DFT results

Q: What does r2SCAN+rVV10 give for monoclinic Bi2Po [P2_1/m, #11]?
A: The bulk modulus K is 25 GPa.

Task: estimate the r2SCAN+rVV10 result for TaNb2Te4Se2 [P3m1].
Answer: occupied Te 5p band centre relative to EF -2.67 eV, 4p-projected electron count per Se site in the occupied bands 4.4 and occupied Se 4p band centre relative to EF -3.26 eV

Q: What does r2SCAN+rVV10 with HSE06 band edges give for a Pt2Si(112)/BaSnO3(100) Schottky contact (remark: this method failed a lab check: a barrier's change between two metals on one substrate)?
A: The n-type Schottky barrier height is 0.222 eV and the p-type Schottky barrier height is 2.36 eV.

Task: estimate the DFT (r2SCAN) result for orthorhombic barium bismuth oxide Ba2Bi2O7 [Imma, #74].
Answer: Fröhlich coupling constant α for electrons 1.40, conduction-band polaron binding energy 67 meV, electron polaron mass 0.43 m_e and mean polar LO phonon energy 47 meV

Task: estimate the r2SCAN + spin-orbit coupling result for electrons in CsNa3Li12Ge4O16 [I4/m].
Answer: maximum power factor divided by relaxation time at 300 K 2.9 ×10¹⁰ W/(m K² s), maximum power factor divided by relaxation time at 600 K 8.0 ×10¹⁰ W/(m K² s) and maximum power factor divided by relaxation time at 900 K 15 ×10¹⁰ W/(m K² s)

Q: What does DFT (r2SCAN) give for dolomite-type BaB2SnO6?
A: The lowest Γ-point phonon frequency excluding acoustic modes (imaginary reported as negative) is 94.40 cm^-1, the mean electronic dielectric constant ε∞ is 3.044, the n∞ (orientational average) is 1.745 and the birefringence (ne − no) is -0.102.

Task: estimate the hybrid DFT (HSE06) result for a (11-20)-oriented slab of magnesium copper arsenide MgCuAs (approximately 8 Å thick, indexed in the ordered unit cell, with Cd on the outermost Mg sites).
Answer: computed band gap 0.7 eV

Task: estimate the DFT (r2SCAN) result for trirutile-type Al2TeO6.
Answer: ρ_calc 5.32 g cm⁻³, ΔE vs. competing phases -128 meV/atom and cohesive energy Ec 5.32 eV atom⁻¹